DFT results

- GeBi₂S₂Te₂ [I4̄m2, no. 119]: DFT (PBE) volume of the conventional unit cell 402.3 Å³, number of formula units Z 2
- NiMoF₆ [R3̄, no. 148]: hybrid DFT (HSE06) volume of the conventional unit cell (hexagonal axes) 327.1 Å³, number of formula units Z 3, volume per atom 13.63 Å³
- In2Al4N5P [P3m1]: DFT (r2SCAN) volume of the conventional unit cell 161.7 Å³, number of atoms in the cell 12
- GaAlNP [Pmm2]: PET-MAD-S 1.6 (machine-learned potential) volume of the conventional unit cell 60.36 Å³, number of formula units Z 1
- Si₄As₇N [R3, no. 146]: PET-OMat-S (machine-learned potential) volume of the conventional unit cell (hexagonal axes) 633.0 Å³, number of formula units Z 3
- Cu2InAlO4 [C2/m]: DFT (PBEsol) volume of the conventional unit cell 187.7 Å³, number of atoms in the cell 16
- AuCdI₃ [C2/m, no. 12]: SevenNet-0+D3(BJ) (machine-learned potential) (remark: doubtful: it relaxed to a cell whose proportions differ from the given one's by over 8%) volume of the conventional unit cell 679.8 Å³, number of formula units Z 4
- tin carbide [R3m, no. 160]: DFT (PBEsol) volume of the conventional unit cell (hexagonal axes) 2675 Å³, number of formula units Z 84, volume per atom 15.93 Å³